First-principles data

DFT (r2SCAN) predicts that Rb2AgCl2F2 (I4/mmm) has an average net Bader charge per Rb atom of 0.88 e, an average net Bader charge per Ag atom of 1.04 e, an average net Bader charge per Cl atom of -0.65 e and an average net Bader charge per F atom of -0.74 e.
DFT (r2SCAN) gives Rb2OsF8 (Imm2, No. 44) an average net Bader charge per Rb atom of 0.94 e, an average net Bader charge per Os atom of 2.95 e and an average net Bader charge per F atom of -0.60 e.
r2SCAN+rVV10 gives K4FeP2S8 (P-1, No. 2) an average net Bader charge per K atom of 0.84 e, an average net Bader charge per Fe atom of 0.82 e, an average net Bader charge per P atom of 1.55 e and an average net Bader charge per S atom of -0.91 e.
r2SCAN+rVV10 predicts that Y3SbTe2 (P-3m1, No. 164) has an average net Bader charge per Y atom of 1.67 e, an average net Bader charge per Sb atom of -1.88 e and an average net Bader charge per Te atom of -1.57 e.
DFT (r2SCAN) predicts that thiospinel NiCo2S4 has an average net Bader charge per Ni atom of 0.55 e, an average net Bader charge per Co atom of 0.76 e and an average net Bader charge per S atom of -0.52 e.
DFT (r2SCAN) gives Mg5Pt2AgIn2 (P4/mbm) an average net Bader charge per Mg atom of 1.50 e, an average net Bader charge per Pt atom of -2.59 e, an average net Bader charge per Ag atom of -1.83 e and an average net Bader charge per In atom of -0.26 e.
r2SCAN+U predicts that Cu2AsO4 (P-1, No. 2) has an average net Bader charge per Cu atom of 0.98 e, an average net Bader charge per As atom of 2.82 e and an average net Bader charge per O atom of -1.20 e.
DFT (r2SCAN) gives InGa2 (P63/mmc, No. 194) an average net Bader charge per In atom of 0.21 e and an average net Bader charge per Ga atom of -0.11 e.
DFT (r2SCAN) predicts that CrPd3Au2 (Cmmm, No. 65) has an average net Bader charge per Cr atom of 0.98 e, an average net Bader charge per Pd atom of -0.20 e and an average net Bader charge per Au atom of -0.19 e.
r2SCAN+rVV10 predicts that Na3PbIn3Br8 (R-3m) has an average net Bader charge per Na atom of 0.87 e, an average net Bader charge per Pb atom of 1.17 e, an average net Bader charge per In atom of 0.73 e and an average net Bader charge per Br atom of -0.75 e.
DFT (r2SCAN) predicts that KH3PO3F (P21/c, No. 14) has an average net Bader charge per K atom of 0.90 e, an average net Bader charge per H atom of 0.27 e, an average net Bader charge per P atom of 3.67 e, an average net Bader charge per O atom of -1.52 e and an average net Bader charge per F atom of -0.81 e.
DFT (r2SCAN) gives Fe3Rh5 (Cmmm, No. 65) an average net Bader charge per Fe atom of 0.73 e and an average net Bader charge per Rh atom of -0.44 e.